First-principles data

crystal & space group & method & result \\
\hline
Ga$_4$ZnNi & I4/mcm & r²SCAN & Zn quadrupolar coupling magnitude 19.1 MHz; highest ν$_{NQR}$(Zn) 5.74 MHz; gallium electric field gradient (V$_{zz}$) 3.26 ×10²¹ V/m²; EFG asymmetry parameter η at the Ga site 0.63; Ga quadrupolar coupling magnitude 13.5 MHz; highest ν$_{NQR}$(Ga) 7.18 MHz \\
perovskite VMnO$_3$ & Pnma & r2SCAN+U & V quadrupolar coupling magnitude 3.59 MHz; highest ν$_{NQR}$(V) 0.715 MHz \\
Ba2MgZn4Si3 & P-4m2 & r²SCAN & Mg quadrupolar coupling magnitude 7.82 MHz; highest ν$_{NQR}$(Mg) 2.35 MHz \\
Pt$_2$MnTa & P4/mmm & r²SCAN & Mn quadrupolar coupling magnitude 17.1 MHz; highest ν$_{NQR}$(Mn) 5.12 MHz \\
AgLaOS & Pcca & r²SCAN & S quadrupolar coupling magnitude 9.94 MHz; highest ν$_{NQR}$(S) 5.66 MHz \\
Zr3Zn3O & Fd-3m & r²SCAN & O quadrupolar coupling magnitude 0.398 MHz; highest ν$_{NQR}$(O) 0.119 MHz \\
V$_2$CrO$_4$ & I4$_1$/a & r2SCAN+U & V quadrupolar coupling magnitude 8.08 MHz; highest ν$_{NQR}$(V) 1.69 MHz; oxygen electric field gradient (V$_{zz}$) -1.25 ×10²¹ V/m²; EFG asymmetry parameter η at the O site 0.37; O quadrupolar coupling magnitude 0.773 MHz; highest ν$_{NQR}$(O) 0.226 MHz \\
Pt$_2$CrNb & P4/mmm & r²SCAN & Cr quadrupolar coupling magnitude 3.53 MHz; highest ν$_{NQR}$(Cr) 1.76 MHz \\
Pu$_2$MnRb$_2$Se$_6$ & C2/m & r2SCAN+rVV10 & Mn quadrupolar coupling magnitude 4.02 MHz; highest ν$_{NQR}$(Mn) 1.08 MHz \\
C3H15Cl3MnNO3P & P21 & r2SCAN+rVV10 & Mn quadrupolar coupling magnitude 6.70 MHz; highest ν$_{NQR}$(Mn) 1.78 MHz; phosphorus electric field gradient (V$_{zz}$) 2.84 ×10²¹ V/m²; EFG asymmetry parameter η at the P site 0.92 \\
SnCu$_2$CaS$_4$ & I$\bar{4}$2m & r²SCAN & Cu quadrupolar coupling magnitude 10.2 MHz; highest ν$_{NQR}$(Cu) 5.10 MHz; tin electric field gradient (V$_{zz}$) -1.83 ×10²¹ V/m²; EFG asymmetry parameter η at the Sn site 0.00; sulfur electric field gradient (V$_{zz}$) 11.7 ×10²¹ V/m²; EFG asymmetry parameter η at the S site 0.71 \\
InLaCs$_2$Cl$_6$ & P2$_1$/c & r2SCAN+rVV10 & La quadrupolar coupling magnitude 10.5 MHz; highest ν$_{NQR}$(La) 2.20 MHz; indium electric field gradient (V$_{zz}$) 1.41 ×10²¹ V/m²; EFG asymmetry parameter η at the In site 0.21; In quadrupolar coupling magnitude 26.4 MHz; highest ν$_{NQR}$(In) 4.38 MHz \\